1. ZnIn<sub>2</sub>SeS<sub>3</sub> in P2/m: r2SCAN+rVV10 shifted to the HSE06 gap calculated blueshift of the absorption onset from the bandgap 0.19 eV, lowest photon energy with direct absorption coefficient α<sub>dir</sub> ≥ 10 μm⁻¹ 3.32 eV, α at 589 nm (direct transitions only) 0.00 per μm, maximum theoretical PV efficiency for a 0.5-micrometer-thick absorber (direct absorption only) 15.2 %
2. BaLa<sub>2</sub>S<sub>4</sub> in Pnma: r2SCAN+rVV10 shifted to the HSE06 gap calculated blueshift of the absorption onset from the bandgap 0.54 eV, lowest photon energy with direct absorption coefficient α<sub>dir</sub> ≥ 10 μm⁻¹ 3.71 eV, α at 589 nm (direct transitions only) 0.00 per μm, maximum theoretical PV efficiency for a 0.5-micrometer-thick absorber (direct absorption only) 2.5 %
3. Tl<sub>2</sub>CdPuSe<sub>4</sub> in P2/m: r2SCAN+rVV10 shifted to the HSE06 gap calculated blueshift of the absorption onset from the bandgap 0.05 eV, lowest photon energy with direct absorption coefficient α<sub>dir</sub> ≥ 10 μm⁻¹ 1.16 eV, α at 589 nm (direct transitions only) 9.7 per μm, maximum theoretical PV efficiency for a 0.5-micrometer-thick absorber (direct absorption only) 8.4 %
4. Al2Te3 in R3: r2SCAN+rVV10 shifted to the HSE06 gap calculated blueshift of the absorption onset from the bandgap 0.66 eV, lowest photon energy with direct absorption coefficient α<sub>dir</sub> ≥ 10 μm⁻¹ 3.06 eV, α at 589 nm (direct transitions only) 1.1 per μm, maximum theoretical PV efficiency for a 0.5-micrometer-thick absorber (direct absorption only) 17.5 %
5. AsS<sub>2</sub> in C2: r2SCAN+rVV10 shifted to the HSE06 gap calculated blueshift of the absorption onset from the bandgap 0.32 eV, lowest photon energy with direct absorption coefficient α<sub>dir</sub> ≥ 10 μm⁻¹ 3.20 eV, α at 589 nm (direct transitions only) 0.00 per μm, maximum theoretical PV efficiency for a 0.5-micrometer-thick absorber (direct absorption only) 5.7 %
6. Ag<sub>2</sub>BeSiO<sub>4</sub> in Pca2<sub>1</sub>: r2SCAN shifted to the HSE06 gap calculated blueshift of the absorption onset from the bandgap 0.83 eV, lowest photon energy with direct absorption coefficient α<sub>dir</sub> ≥ 10 μm⁻¹ 4.82 eV, α at 589 nm (direct transitions only) 0.00 per μm, maximum theoretical PV efficiency for a 0.5-micrometer-thick absorber (direct absorption only) 3.3 %
7. Ba<sub>5</sub>As<sub>2</sub>O<sub>2</sub> in Ima2: r2SCAN+rVV10 shifted to the HSE06 gap calculated blueshift of the absorption onset from the bandgap 0.10 eV, lowest photon energy with direct absorption coefficient α<sub>dir</sub> ≥ 10 μm⁻¹ 2.17 eV, α at 589 nm (direct transitions only) 5.4 per μm, maximum theoretical PV efficiency for a 0.5-micrometer-thick absorber (direct absorption only) 24.4 %
8. SrBiCuS<sub>3</sub> in P2<sub>1</sub>/m: r2SCAN shifted to the HSE06 gap + SOC calculated blueshift of the absorption onset from the bandgap 0.30 eV, lowest photon energy with direct absorption coefficient α<sub>dir</sub> ≥ 10 μm⁻¹ 2.50 eV, α at 589 nm (direct transitions only) 3.4 per μm, maximum theoretical PV efficiency for a 0.5-micrometer-thick absorber (direct absorption only) 25.1 %
9. SeS2 in P1: r2SCAN+rVV10 shifted to the HSE06 gap calculated blueshift of the absorption onset from the bandgap 0.09 eV, lowest photon energy with direct absorption coefficient α<sub>dir</sub> ≥ 10 μm⁻¹ 2.34 eV, α at 589 nm (direct transitions only) 0.00 per μm, maximum theoretical PV efficiency for a 0.5-micrometer-thick absorber (direct absorption only) 17.7 %
10. MgHg<sub>2</sub>Te<sub>3</sub> in Cmc2<sub>1</sub>: r2SCAN+rVV10 shifted to the HSE06 gap calculated blueshift of the absorption onset from the bandgap 0.06 eV, lowest photon energy with direct absorption coefficient α<sub>dir</sub> ≥ 10 μm⁻¹ 2.37 eV, α at 589 nm (direct transitions only) 7.4 per μm, maximum theoretical PV efficiency for a 0.5-micrometer-thick absorber (direct absorption only) 31.0 %
11. Rb<sub>3</sub>InP<sub>2</sub> in P-1: r2SCAN+rVV10 shifted to the HSE06 gap calculated blueshift of the absorption onset from the bandgap 0.28 eV, lowest photon energy with direct absorption coefficient α<sub>dir</sub> ≥ 10 μm⁻¹ 2.41 eV, α at 589 nm (direct transitions only) 7.5 per μm, maximum theoretical PV efficiency for a 0.5-micrometer-thick absorber (direct absorption only) 27.2 %
12. NaTl<sub>3</sub>Pu<sub>2</sub>Se<sub>6</sub> in C2/m: r2SCAN+rVV10 shifted to the HSE06 gap calculated blueshift of the absorption onset from the bandgap 0.14 eV, lowest photon energy with direct absorption coefficient α<sub>dir</sub> ≥ 10 μm⁻¹ 1.40 eV, α at 589 nm (direct transitions only) 21 per μm, maximum theoretical PV efficiency for a 0.5-micrometer-thick absorber (direct absorption only) 24.5 %
13. Na2Cu2PuS4 in C2/m: r2SCAN shifted to the HSE06 gap calculated blueshift of the absorption onset from the bandgap 0.27 eV, maximum theoretical PV efficiency for a 0.5-micrometer-thick absorber (direct absorption only) 25.5 %
14. InGaSe3 in P21/m: r2SCAN+rVV10 shifted to the HSE06 gap calculated blueshift of the absorption onset from the bandgap 0.42 eV, lowest photon energy with direct absorption coefficient α<sub>dir</sub> ≥ 10 μm⁻¹ 2.73 eV, α at 589 nm (direct transitions only) 0.48 per μm, maximum theoretical PV efficiency for a 0.5-micrometer-thick absorber (direct absorption only) 15.3 %
15. KMnSn<sub>3</sub>O<sub>8</sub> in Cm: r2SCAN+U shifted to the HSE06 gap calculated blueshift of the absorption onset from the bandgap 0.03 eV, lowest photon energy with direct absorption coefficient α<sub>dir</sub> ≥ 10 μm⁻¹ 4.36 eV, α at 589 nm (direct transitions only) 0.84 per μm, maximum theoretical PV efficiency for a 0.5-micrometer-thick absorber (direct absorption only) 20.7 %
16. C<sub>8</sub>H<sub>9</sub>CuN<sub>5</sub>O<sub>3</sub>S in P-1: r2SCAN+rVV10 shifted to the HSE06 gap calculated blueshift of the absorption onset from the bandgap 0.32 eV, lowest photon energy with direct absorption coefficient α<sub>dir</sub> ≥ 10 μm⁻¹ 3.40 eV, α at 589 nm (direct transitions only) 0.00 per μm, maximum theoretical PV efficiency for a 0.5-micrometer-thick absorber (direct absorption only) 10.3 %